DFT results

Crystal; Space group; Functional; Result
tantalum arsenide; P6_3/mmc; DFT (PBE); unit-cell volume (Z = 2) 70.07 Å³
sodium calcium arsenide (NaCa2As3); Cmcm; r2SCAN+rVV10; "unit-cell volume (Z = 4) 613.2 Å³; volume per atom 25.55 Å³"
barium aluminum sulfide (BaAl4S7); Pmn2_1; r2SCAN meta-GGA; "unit-cell volume 552.5 Å³; number of atoms in the cell 24"
KGe3As3; Pnma; r2SCAN meta-GGA; unit-cell volume (28 atoms) 752.4 Å³